{"formula": "MnGa2S4", "sg": "I-4", "case": "+3% biaxial strain in the (001) plane", "xc": "SevenNet-0 (machine-learned potential)", "lowest Γ-point phonon frequency excluding acoustic modes (imaginary reported as negative) [cm⁻¹]": 93.08}
{"formula": "GaAl2B2As5", "sg": "No. 160", "xc": "r2SCAN meta-GGA", "lowest Γ-point phonon frequency excluding acoustic modes (imaginary reported as negative) [cm⁻¹]": 54.07}
{"formula": "Ta2Co", "sg": "No. 140", "case": "-2% biaxial strain in the (001) plane", "xc": "PET-OMAD-S (machine-learned potential)", "lowest Γ-point phonon frequency excluding acoustic modes (imaginary reported as negative) [cm⁻¹]": 100.1}
{"formula": "GaAlTe2", "sg": "No. 187", "xc": "DFT-LDA", "lowest Γ-point phonon frequency excluding acoustic modes (imaginary reported as negative) [cm⁻¹]": 19.91}
{"formula": "MgRhZn", "sg": "Amm2", "case": "+3% biaxial strain in the (100) plane", "xc": "DFT (PBEsol)", "lowest Γ-point phonon frequency excluding acoustic modes (imaginary reported as negative) [cm⁻¹]": 87.56}
{"formula": "Ga2SbS4", "sg": "No. 87", "case": "+2.4% biaxial strain in the (001) plane, other dimensions held", "xc": "MACE-MPA-0 (machine-learned potential)", "lowest Γ-point phonon frequency excluding acoustic modes (imaginary reported as negative) [cm⁻¹]": -59.00}
{"formula": "HfTi2SiC4", "sg": "No. 156", "xc": "DFT (PBEsol)", "lowest Γ-point phonon frequency excluding acoustic modes (imaginary reported as negative) [cm⁻¹]": 73.59}
{"formula": "ZrNiCuSi2", "sg": "I-4m2", "xc": "HSE06 hybrid DFT", "lowest Γ-point phonon frequency excluding acoustic modes (imaginary reported as negative) [cm⁻¹]": 164.8}
{"formula": "TaFePtPd", "sg": "No. 119", "case": "-2% biaxial strain in the (001) plane", "xc": "DFT (PBEsol)", "lowest Γ-point phonon frequency excluding acoustic modes (imaginary reported as negative) [cm⁻¹]": 118.8}
{"formula": "ZrNbAs", "sg": "I4/mmm", "case": "-0.8% biaxial strain in the (001) plane", "xc": "DFT (PBEsol)", "lowest Γ-point phonon frequency excluding acoustic modes (imaginary reported as negative) [cm⁻¹]": 114.2}
{"formula": "BaSrZn2In2", "sg": "No. 164", "xc": "HSE12", "lowest Γ-point phonon frequency excluding acoustic modes (imaginary reported as negative) [cm⁻¹]": 59.33}
{"formula": "antiperovskite Ba3SnO", "xc": "HSE06 hybrid DFT", "lowest Γ-point phonon frequency excluding acoustic modes (imaginary reported as negative) [cm⁻¹]": 47.47}
{"formula": "ScSbSe", "sg": "No. 139", "xc": "DFT (PBEsol)", "lowest Γ-point phonon frequency excluding acoustic modes (imaginary reported as negative) [cm⁻¹]": 33.36}
{"formula": "MgCdGe2P4", "sg": "No. 82", "xc": "PET-OMat-S+D3(BJ) (machine-learned potential)", "lowest Γ-point phonon frequency excluding acoustic modes (imaginary reported as negative) [cm⁻¹]": 74.91}
{"formula": "ScAg3As2O8", "sg": "No. 12", "case": "at 4 GPa", "xc": "SevenNet-0 (machine-learned potential)", "lowest Γ-point phonon frequency excluding acoustic modes (imaginary reported as negative) [cm⁻¹]": -28.95}
{"formula": "BeAg2SiO4", "sg": "No. 82", "xc": "MACE-MPA-0 (machine-learned potential)", "lowest Γ-point phonon frequency excluding acoustic modes (imaginary reported as negative) [cm⁻¹]": 64.95}